| Compound | Symmetry | Case | Theory | Remark | Result |
|---|---|---|---|---|---|
| zincblende SiC | - | substitutional Cl on the C site (Cl(C)) | DD-RSH-CAM | further charges may be stable | trap level Et − Ev (2+/3+) 1.52 eV; trap depth Ec − Et (2+/3+) 0.94 eV; trap level Et − Ev (+/2+) 1.86 eV; trap depth Ec − Et (+/2+) 0.59 eV; trap depth Ec − Et (0/+) 0.04 eV |
| K2La2US6 | C2/m | - | r2SCAN+rVV10 | - | hull distance 61 meV/atom; cohesive energy 5.22 eV atom⁻¹; mass per unit volume 3.91 g/cc; formation energy with SOC -2.063 eV atom⁻¹ |
| CaAl2Te4 | I422 | - | DFT-r2SCAN | - | elastic constant C33 83.08 GPa; elastic constant C44 19.58 GPa; Poisson's ratio from the Hill-averaged bulk and shear moduli 0.308 |
| cubic TaC(100)/rhombohedral Ge4As2Te7(0001) interface | - | - | r2SCAN+rVV10 with HSE06 band edges | this method failed a lab check: a barrier's change between two metals on one substrate | EF − Ev at the interface 0.23 eV |
| LuAsSe | Pnma | electrons | r2SCAN + spin-orbit coupling | The undoped crystal's own electrons and holes change the coefficient by 10 μV/K or more up to 10¹⁹ per cm³ at 300 K, up to 10²⁰ at 600 K and up to 10²⁰ at 900 K, and the second set's often at heavier doping and lower temperature too. Those values hang on the gap, and on giving electrons and holes the same relaxation time. r2SCAN usually makes a gap too narrow | Seebeck coefficient at 900 K and a carrier concentration of 1e+18 cm⁻³ -108 μV/K; Seebeck coefficient at 900 K and a carrier concentration of 1e+19 cm⁻³ -115 μV/K; Seebeck coefficient at 900 K and a carrier concentration of 1e+20 cm⁻³ -152 μV/K; Seebeck coefficient at 900 K and a carrier concentration of 1e+21 cm⁻³ -79 μV/K |
| Tm2RuB6 | Pbam | - | DFT-r2SCAN | - | average partial charge on thulium by Bader partitioning 1.69 e; average partial charge on ruthenium by Bader partitioning -0.03 e; average partial charge on boron by Bader partitioning -0.56 e |
| ScTaO4 | Pnc2 | substitutional Mg on the Sc site (Mg(Sc)), optimal growth conditions for forming the defect | r2SCAN with HSE06 band edges | further charges may be stable | energy of defect formation with the Fermi level at the gap centre 0.12 eV |
| InGa6P7 | R3m | +2% biaxial strain in the (0001) plane, other dimensions held | MACE-MPA-0 (machine-learned potential) | - | lowest q = 0 optical phonon frequency ν_opt (minus sign if imaginary) 40.65 cm^-1 |
| Cr3Co | - | film, in (001) orientation,, approx. thickness: 8 Å, orientation: {110} (parent cubic basis), substitution: Ni for outermost Co | DFT-PBEsol | doubtful | net spin moment 0.6 Bohr magnetons per atom |
| CsInSiO4 | Imm2 | - | r2SCAN shifted to the HSE06 gap | - | refractive index extrapolated to infinite wavelength 1.64; high-frequency relative permittivity 2.69; optical constant n at 589 nm 1.66; birefringence in the long-wavelength limit 0.025; birefringence at 589 nm 0.027; Abbe number 43 |
| ScAsSe | I4/mmm | - | DFT-r2SCAN | - | bulk modulus B0 90 GPa |
| Ru2ZnGa2 | P4/mbm | - | DFT-r2SCAN | - | Zn quadrupolar coupling constant CQ (absolute value) 32.1 MHz; Zn NQR frequency ν_NQR (highest line) 9.62 MHz; Vzz at the Ga nucleus 4.17 ×10²¹ V/m²; EFG asymmetry parameter η at the Ga site 0.38; Ga quadrupolar coupling constant CQ (absolute value) 17.2 MHz; Ga NQR frequency ν_NQR (highest line) 8.83 MHz |
| CsAu3S2 | P-3m1 | at 300 K | r2SCAN+rVV10 | - | intragranular κ_lat along the a axis (grain size 100 nm) 0.70 W/m·K; b-axis lattice thermal conductivity of a single 100 nm grain 0.70 W/m·K; κL ∥ c (within one 100 nm grain) 0.37 W/m·K |
| PbScO(AsO4) | C2/c | - | DFT-r2SCAN | - | density of states effective mass for electrons 3.8 mₑ; effective conduction band density of states (300 K) 1.9e+20 cm^-3; CB1–CB2 separation 0.19 eV; hole mass 1.7 mₑ; density-of-states mass md* for holes 1.9 mₑ; effective density of states at the valence band edge at 300 K 6.6e+19 cm^-3 |
| W | Im-3m | V(W)-mediated Cu(W) diffusion, bcc | DFT-r2SCAN | - | E_mig for 3D diffusion 1.94 eV; energy at the top of the highest solute-atom jump 0.57 eV; activation energy of diffusion 5.36 eV; formation energy ΔEf per vacancy 3.67 eV; vacancy–solute binding energy (positive values indicate attraction) 0.25 eV |
| Zr3Cu3O | Fd-3m | - | r2SCAN+rVV10 | - | enthalpy of formation -0.9 eV atom⁻¹ |
| C16H10BrNO3 | P-1 | - | r2SCAN + spin-orbit coupling | - | spin splitting of the valence band 0.00 meV; spin-splitting parameter α of the valence band 0.00 eV Å; conduction-band spin splitting Δc 0.00 meV; spin-splitting coefficient α for conduction electrons 0.00 eV Å |
| Ti2Co2Pd | P4/mbm | - | DFT-r2SCAN | - | color coordinate L* 79; CIELAB a* (+ red, − green) 2; CIELAB b* -3; CIE 1976 a,b chroma 4 |
| TbPdZn | P-62m | - | DFT-r2SCAN | - | abs. cross section per particle volume (small sphere in water, 400–700 nm) 22 μm²/μm³; abs. cross section per particle volume (small sphere in water, 700–1350 nm) 5.4 μm²/μm³ |
| Ba3GeO5 | I4/mcm | mobile electrons | r2SCAN + spin-orbit coupling | - | highest power factor normalised by the relaxation time at 300 K with a Seebeck coefficient of magnitude no less than 100 microvolts per K 14 ×10¹⁰ W/(m K² s) |
| BaSrLaNbO6 | P222 | - | DFT-r2SCAN | - | hull distance 38 meV/atom; cohesive energy 6.40 eV atom⁻¹; mass per unit volume 5.83 g/cc |
| La3CoInS7 | P6_3 | - | DFT-r2SCAN | - | hull distance 29 meV/atom; cohesive energy 5.10 eV atom⁻¹; mass per unit volume 4.77 g/cc |
| Ruddlesden–Popper Ba3Zr2O7 | - | Zr vacancy (V(Zr)) | DFT-HSE06 | - | trap level Et − Ev (2−/0) 1.48 eV; trap depth Ec − Et (2−/0) 3.20 eV; trap level Et − Ev (4−/2−) 1.66 eV; trap depth Ec − Et (4−/2−) 3.03 eV |
| Na2SnAs2Se6 | P-3 | - | r2SCAN+rVV10 | - | me* 0.29 mₑ |
| CsBaTiF6 | Imma | - | r2SCAN+U | - | Vzz at the Cs nucleus 7.69 ×10²¹ V/m²; EFG asymmetry parameter η at the Cs site 0.71; Cs quadrupolar coupling constant CQ (absolute value) 0.638 MHz; Cs NQR frequency ν_NQR (highest line) 0.129 MHz; Vzz at the Ba nucleus 10.5 ×10²¹ V/m²; EFG asymmetry parameter η at the Ba site 0.80 |
| PdPtZn | Cm | - | DFT-r2SCAN | - | total DOS at the Fermi energy calculated with SOC 0.49 per eV per atom |
| Ca6P3F | Cmc2_1 | - | r2SCAN+rVV10 | - | orbital-resolved DOS at EF for Ca 3d (eV⁻¹ per Ca atom) 0.34; orbital-resolved DOS at EF for P 3p (eV⁻¹ per P atom) 0.11; orbital-resolved DOS at EF for F 2p (eV⁻¹ per F atom) 0.023 |
| Al2B4N3P3 | C222 | neutral N vacancy (V(N)) (next to 2 B), 48-atom host supercell, chemical potentials taken from the elemental phases | SevenNet-l3i5 (machine-learned potential) | - | formation enthalpy 2.7 eV |
| Sr3WO6 | Cc | interstitial O | DFT-r2SCAN | - | E_bind (single O interstitial) 0.18 eV; volume change on inserting one O atom 11.1 Å³; Δμ_tot of the cell upon incorporation of a single O atom 0.00 Bohr magnetons |
| Rb3EuF7 | Cm | - | DFT-r2SCAN | - | hull distance 19 meV/atom; cohesive energy 4.04 eV atom⁻¹; mass per unit volume 3.89 g/cc |
| Mo6B3C | Amm2 | under biaxial strain of -0.5% in the (001) plane | DFT-r2SCAN | - | lowest q = 0 optical phonon frequency ν_opt (minus sign if imaginary) 119.0 cm^-1 |
| RhGe2 | C2/m | - | DFT-r2SCAN | - | color coordinate L* 77; CIELAB a* (+ red, − green) 0.00; CIELAB b* 1; CIE 1976 a,b chroma 1 |